Calculated properties

r²SCAN+SOC run on C20H22Br2I2N8O4S2 (P-1) finished: valence-band spin-splitting energy = 0.00 meV, linear spin-splitting coefficient for holes = 0.00 eV Å, CB spin splitting = 0.00 meV, spin-splitting coefficient α for conduction electrons = 0.00 eV Å
r²SCAN+SOC run on C17H18N2O (P-1) finished: valence-band spin-splitting energy = 0.00 meV, linear spin-splitting coefficient for holes = 0.00 eV Å, CB spin splitting = 0.00 meV, spin-splitting coefficient α for conduction electrons = 0.00 eV Å
r²SCAN+SOC run on Rb3AgNp2O9 (P-3m1) finished: valence-band spin-splitting energy = 0.00 meV, linear spin-splitting coefficient for holes = 0.00 eV Å, CB spin splitting = 0.00 meV, spin-splitting coefficient α for conduction electrons = 0.00 eV Å
r²SCAN+SOC run on Na2Tl(CO3)(PO4) (P2_1/m) finished: valence-band spin-splitting energy = 0.00 meV, linear spin-splitting coefficient for holes = 0.00 eV Å, CB spin splitting = 0.00 meV, spin-splitting coefficient α for conduction electrons = 0.00 eV Å
r²SCAN+SOC run on BaInF5 (Immm) finished: valence-band spin-splitting energy = 0.00 meV, linear spin-splitting coefficient for holes = 0.00 eV Å, CB spin splitting = 0.00 meV, spin-splitting coefficient α for conduction electrons = 0.00 eV Å
r²SCAN+SOC run on KNa7Pb2O7 (P2_1/c) finished: valence-band spin-splitting energy = 0.00 meV, linear spin-splitting coefficient for holes = 0.00 eV Å, CB spin splitting = 0.00 meV, spin-splitting coefficient α for conduction electrons = 0.00 eV Å
r²SCAN+SOC run on BaAg2GeSe3S (P1) finished: valence-band spin-splitting energy = 0.00 meV, CB spin splitting = 0.00 meV, spin-splitting coefficient α for conduction electrons = 0.09 eV Å
r²SCAN+SOC run on barium platinate (BaPtO3) (P6_3mc) finished: valence-band spin-splitting energy = 0.00 meV, CB spin splitting = 0.00 meV
r²SCAN+SOC run on C14H16CdN2O6S (C2/c) finished: valence-band spin-splitting energy = 0.00 meV, linear spin-splitting coefficient for holes = 0.00 eV Å, CB spin splitting = 0.00 meV, spin-splitting coefficient α for conduction electrons = 0.00 eV Å
r²SCAN+SOC run on silver fluorosulfate (AgSO3F) (C2/m) finished: valence-band spin-splitting energy = 0.00 meV, linear spin-splitting coefficient for holes = 0.00 eV Å, CB spin splitting = 0.00 meV, spin-splitting coefficient α for conduction electrons = 0.00 eV Å
r²SCAN+SOC run on C8H16O4 (I4) finished: valence-band spin-splitting energy = 0.00 meV, CB spin splitting = 0.00 meV
r²SCAN+SOC run on LaYO2I2 (P4mm) finished: valence-band spin-splitting energy = 0.00 meV, CB spin splitting = 0.00 meV
r²SCAN+SOC run on FrBiTe2 (R-3m) finished: valence-band spin-splitting energy = 0.00 meV, linear spin-splitting coefficient for holes = 0.00 eV Å, CB spin splitting = 0.00 meV, spin-splitting coefficient α for conduction electrons = 0.00 eV Å
r²SCAN+SOC run on Ti2ON2 (P1) finished: valence-band spin-splitting energy = 0.00 meV, CB spin splitting = 0.00 meV
r²SCAN+SOC run on C7H5CdN3S2 (P2_1/c) finished: valence-band spin-splitting energy = 0.00 meV, linear spin-splitting coefficient for holes = 0.00 eV Å, CB spin splitting = 0.00 meV, spin-splitting coefficient α for conduction electrons = 0.00 eV Å
r²SCAN+SOC run on CsNaThO3 (P21/m) finished: valence-band spin-splitting energy = 0.00 meV, linear spin-splitting coefficient for holes = 0.00 eV Å, CB spin splitting = 0.00 meV, spin-splitting coefficient α for conduction electrons = 0.00 eV Å